orthorhombic YbAuSn [Imm2, #44] | r²SCAN | colour CIELAB (L*) 79 | colour CIELAB (a*) -2 | colour CIELAB (b*) -1 | colour CIELAB (C*) 3
tetragonal SrAg3Au [I4mm, #107] | r²SCAN | colour CIELAB (L*) 87 | colour CIELAB (a*) -5 | colour CIELAB (b*) 8 | colour CIELAB (C*) 9
BaCaLa2Ir [P4/mmm] | r²SCAN | colour CIELAB (L*) 78 | colour CIELAB (a*) -3 | colour CIELAB (b*) 4 | colour CIELAB (C*) 5
orthorhombic Sc2CoZn [Cmcm, #63] | r²SCAN | colour CIELAB (L*) 73 | colour CIELAB (a*) -4 | colour CIELAB (b*) -1 | colour CIELAB (C*) 4
monoclinic La3Pd4Zn2 [C2/m, #12] | r²SCAN | colour CIELAB (L*) 76 | colour CIELAB (a*) 3 | colour CIELAB (b*) 9 | colour CIELAB (C*) 9
cubic YNi4Au [F-43m, #216] | r²SCAN | colour CIELAB (L*) 85 | colour CIELAB (a*) -2 | colour CIELAB (b*) 8 | colour CIELAB (C*) 8
Pd6InAs [P4/mmm] | r²SCAN | colour CIELAB (L*) 85 | colour CIELAB (a*) 0.00 | colour CIELAB (b*) 0.00 | colour CIELAB (C*) 0.00
Sc6InGa [P4/mmm] | r²SCAN | colour CIELAB (L*) 78 | colour CIELAB (a*) 2 | colour CIELAB (b*) 18 | colour CIELAB (C*) 18
tetragonal YRhZnSi2 [I-4m2, #119] | r²SCAN | colour CIELAB (L*) 74 | colour CIELAB (a*) 0.00 | colour CIELAB (b*) 5 | colour CIELAB (C*) 5
tau-Hf2Ni21B6 | r²SCAN | colour CIELAB (L*) 78 | colour CIELAB (a*) 0.00 | colour CIELAB (b*) 3 | colour CIELAB (C*) 3
tetragonal ErFe4Al9Si6 [P42/nmc, #137] | r²SCAN | colour CIELAB (L*) 79 | colour CIELAB (a*) 0.00 | colour CIELAB (b*) 2 | colour CIELAB (C*) 2
orthorhombic CuHfZrS4 [Imma, #74] | r²SCAN | colour CIELAB (L*) 67 | colour CIELAB (a*) -5 | colour CIELAB (b*) 8 | colour CIELAB (C*) 9